When tetragonal InY2Si2 (P4/mbm) is calculated with DFT (r2SCAN), the ⟨ε2^inter⟩ (800–2500 nm) is 27.
When Cu vacancy in CuBSe2 (Pna21) (in the growth that favours it most) is calculated with r2SCAN with HSE06 band edges, the defect formation energy at the valence band maximum (q = 0) is 0.33 eV and the defect formation energy at the valence band maximum (q = -1) is 0.40 eV.
When rhombohedral C (R-3m) is calculated with r2SCAN+rVV10, the mass density is 2.22 g/cm^3. As measured, C (phase not stated) has a density of 3.5 g/cm³ (293 K, higher of two allotrope values).
We ran r2SCAN with HSE06 band edges on Va_Ga in rhombohedral ordered Ga0.5Al1.5O3 (R-3) (remark: further charges may be stable) and found that its number of unpaired electrons per defect of charge -2 is 1 and its number of unpaired electrons per defect of charge -3 is 0.00.
When cubic Cr4MnZnTe8 (F-43m) is calculated with r2SCAN+rVV10, the net magnetic moment μ is 1.21 Bohr magnetons per atom.
When tetragonal ordered Mg2Ge0.5Si0.5 (P4/mmm) is calculated with HSE06 with spin–orbit coupling, the Seebeck coefficient along a at zero doping and T = 300 K is -55 uV/K, the Seebeck coefficient along a at zero doping and T = 600 K is 0 uV/K, the Seebeck coefficient along a at zero doping and T = 900 K is 1 uV/K, the Seebeck coefficient Sc of the undoped material at 300 K is -201 uV/K, the Seebeck coefficient Sc of the undoped material at 600 K is -44 uV/K and the Seebeck coefficient Sc of the undoped material at 900 K is -6 uV/K.
We ran r2SCAN+rVV10 on tetragonal BiGa2Sb (P-4m2) and found that its Ga–Sb nearest-neighbor distance is 2.66 Å and its Ga–Bi nearest-neighbor distance is 2.72 Å.
We ran DD-RSH-CAM on H_i in orthorhombic CuMgP (Pnma) and found that its (+/0) charge transition level above the VBM is 0.50 eV and its donor ionization energy (+/0) is 0.00 eV.
We ran DFT (r2SCAN) on monoclinic ZrZn2O4 (Pc) and found that its mass density is 5.84 g/cm^3, its decomposition energy (negative if stable) is 42 meV per atom and its energy of cohesion is 5.35 eV atom⁻¹.
When orthorhombic SrB4O7 (Pmn21) is calculated with RPBE, the E_form is -2.42 eV atom⁻¹. When it is measured, the formation enthalpy is -3332.6 kJ/mol (orthorhombic, 298 K).
We ran DFT (r2SCAN) on rhombohedral Sn4Cu2Pt (R-3m) and found that its interband contribution to ε2 at 0.5 eV is 56, its interband contribution to ε2 at 0.75 eV is 36, its interband contribution to ε2 at 1 eV is 33, its interband contribution to ε2 at 1.25 eV is 33, its interband contribution to ε2 at 1.5 eV is 28 and its interband contribution to ε2 at 2 eV is 24.
We ran hybrid DFT (HSE06) on monoclinic GaFeLi2O4 (P2/m) and found that its computed band gap Eg is 3.08 eV.
We ran DFT (r2SCAN) on La2CoGa (Cmcm) and found that its electric field gradient Vzz at Co is 4.98 ×10²¹ V/m², its EFG asymmetry parameter η at the Co site is 0.04, its Co NQCC (absolute value) is 50.6 MHz, its highest nuclear quadrupole resonance frequency of cobalt is 10.8 MHz, its electric field gradient Vzz at Ga is -6.01 ×10²¹ V/m² and its EFG asymmetry parameter η at the Ga site is 0.81.
We ran r2SCAN with spin–orbit coupling on tetragonal CuPd12Fe3 (P4/mmm) and found that its magnetic anisotropy constant K is -0.24 MJ/m³, its magnetic anisotropy energy (MAE) is -0.11 meV per magnetic atom and its magnetization due to electron spin is 0.72 T.
We ran G0W0 from r2SCAN (with r2SCAN's spin-orbit coupling added) on tetragonal UK2O4 (I4/mmm) and found that its computed lowest direct energy gap at the G0W0 level including spin–orbit interaction is 4.69 eV and its computed G₀W₀+SOC gap difference Eg(direct) − Eg(fundamental) is 0.27 eV.
When Fe on Ga's site next to S on O's site in beta-Ga2O3 (C2/m) is calculated with DFT (r2SCAN) (remark: Fe_Ga–S_O(+6) may not be converged; Fe_Ga–S_O(+5) may not be converged; the host may rearrange around Fe_Ga–S_O(+5); the host may rearrange around Fe_Ga–S_O(+6)), the (6+/5+) charge transition level above the VBM is -0.21 eV.
We ran DFT (r2SCAN) on SrNiPdP2 (I-4m2) and found that its spectral reflectance R(λ) at 450 nm is 47 %, its spectral reflectance R(λ) at 550 nm is 39 %, its spectral reflectance R(λ) at 633 nm is 44 % and its spectral reflectance R(λ) at 650 nm is 44 %.
We ran DFT (r2SCAN) on tetragonal Rh6HfSb (P4/mmm) and found that its elastic stiffness constant C11 is 404 GPa, its elastic stiffness constant C12 is 112 GPa, its elastic stiffness constant C13 is 179 GPa, its elastic stiffness constant C33 is 343 GPa, its elastic stiffness constant C44 is 144 GPa and its elastic stiffness constant C66 is 67.2 GPa.
We ran DFT (r2SCAN) on orthorhombic HfCuSr2S5 (Cmc21) and found that its N(EF) with SOC is 0.33 per eV per atom.
When orthorhombic Mg2SeO3F2 (Pnma) (T = 300 K) is calculated with DFT (r2SCAN), the size of cubic forces relative to harmonic forces in per cent for classical thermal motion is 15, the four-phonon scattering as a percentage of all scattering of heat-carrying phonons is 4 and the off-diagonal contribution to lattice thermal conductivity in percent is 8.
When Ca2SnO4 (Pbam) (+1.5% biaxial strain in the (010) plane) is calculated with MS-B86bl, the computed band gap Eg is 2.97 eV. Experiment gives unstrained Ca2SnO4 (Pbam) a band gap of 5.05 eV.
We ran hybrid DFT (HSE06) on monoclinic TiPb3O8 (P2/c) and found that its computed minimum direct band gap is 1.59 eV and its computed Eg^SOC is 1.58 eV.
When cubic SnNiCoTi (F-43m) is calculated with DFT (r2SCAN), the interband contribution to ε2 at 3 eV is 21 and the interband contribution to ε2 at 5 eV is 8.8.
We ran DFT (r2SCAN) on orthorhombic Ga6V6Zr (Immm) and found that its average Zr Bader charge is 1.44 e, its average V Bader charge is 0.52 e and its average Ga Bader charge is -0.76 e.